r2SCAN+U predicts that barium calcium chromium fluoride (BaCaCrF₇) (P2/c, #13) has a modulus of the chromium nuclear quadrupole coupling e²Qq/h of 2.60 MHz and a highest pure quadrupole resonance frequency of chromium of 1.44 MHz.
r2SCAN+U gives KLaPuBr6 (P-31c) a modulus of the lanthanum nuclear quadrupole coupling e²Qq/h of 6.64 MHz, a highest pure quadrupole resonance frequency of lanthanum of 1.42 MHz, a principal EFG component Vzz at the Br site of -6.92 ×10²¹ V/m², a quadrupole asymmetry parameter for bromine of 0.15, a modulus of the bromine nuclear quadrupole coupling e²Qq/h of 51.6 MHz and a highest pure quadrupole resonance frequency of bromine of 25.9 MHz.
r2SCAN predicts that NbCrPt2 (P4/mmm) has a modulus of the chromium nuclear quadrupole coupling e²Qq/h of 3.53 MHz and a highest pure quadrupole resonance frequency of chromium of 1.76 MHz.
r2SCAN gives the Sr-Mg-Ir compound SrMg₄Ir₂ (P4₂/mnm, #136) a modulus of the magnesium nuclear quadrupole coupling e²Qq/h of 9.29 MHz and a highest pure quadrupole resonance frequency of magnesium of 2.72 MHz.
r2SCAN gives scandium nickel aluminum silicide (Sc₂NiAl₄Si₂) (I4/mmm, #139) a modulus of the nickel nuclear quadrupole coupling e²Qq/h of 10.3 MHz, a highest pure quadrupole resonance frequency of nickel of 5.16 MHz, a principal EFG component Vzz at the Al site of 3.04 ×10²¹ V/m², a quadrupole asymmetry parameter for aluminum of 0.73, a modulus of the aluminum nuclear quadrupole coupling e²Qq/h of 10.8 MHz and a highest pure quadrupole resonance frequency of aluminum of 2.98 MHz.
r2SCAN gives scandium indium antimonide (Sc₁₀In₃Sb₃) (P6̄2m, #189) a modulus of the antimony nuclear quadrupole coupling e²Qq/h of 128 MHz and a highest pure quadrupole resonance frequency of antimony of 38.5 MHz.
r2SCAN predicts that lanthanum magnesium oxide (La₂MgO₄) (I4/mmm, #139) has a modulus of the magnesium nuclear quadrupole coupling e²Qq/h of 17.0 MHz and a highest pure quadrupole resonance frequency of magnesium of 5.11 MHz.
r2SCAN+U gives rubidium copper fluoride (RbCuF₃) (I4/mcm, #140) a modulus of the copper nuclear quadrupole coupling e²Qq/h of 107 MHz and a highest pure quadrupole resonance frequency of copper of 55.3 MHz.
r2SCAN predicts that strontium zinc gallium germanide (SrZnGaGe₂) (I4̄m2, #119) has a modulus of the zinc nuclear quadrupole coupling e²Qq/h of 2.94 MHz, a highest pure quadrupole resonance frequency of zinc of 0.881 MHz, a principal EFG component Vzz at the Ga site of -5.58 ×10²¹ V/m², a quadrupole asymmetry parameter for gallium of 0.00, a modulus of the gallium nuclear quadrupole coupling e²Qq/h of 23.1 MHz and a highest pure quadrupole resonance frequency of gallium of 11.5 MHz.
r2SCAN+rVV10 gives Ca2 Ga1 Ge1 P1 (P2₁/m, #11) a modulus of the germanium nuclear quadrupole coupling e²Qq/h of 13.5 MHz, a highest pure quadrupole resonance frequency of germanium of 2.25 MHz, a principal EFG component Vzz at the P site of 4.96 ×10²¹ V/m² and a quadrupole asymmetry parameter for phosphorus of 0.86.
r2SCAN+U+rVV10 gives cesium scandium vanadium iodide (CsScVI₆) (P312, #149) a modulus of the scandium nuclear quadrupole coupling e²Qq/h of 0.061 MHz, a highest pure quadrupole resonance frequency of scandium of 0.013 MHz, a principal EFG component Vzz at the V site of -0.061 ×10²¹ V/m², a quadrupole asymmetry parameter for vanadium of 0.00, a modulus of the vanadium nuclear quadrupole coupling e²Qq/h of 0.077 MHz and a highest pure quadrupole resonance frequency of vanadium of 0.017 MHz.
r2SCAN+rVV10 predicts that C₁₆H₁₅BrCl₃NO₂ (P1̄, #2) has a modulus of the bromine nuclear quadrupole coupling e²Qq/h of 540 MHz and a highest pure quadrupole resonance frequency of bromine of 270 MHz.